DFT results

* Ni2Ru (C2/m, monoclinic): r2SCAN with spin–orbit coupling spin-only magnetisation 0.44 T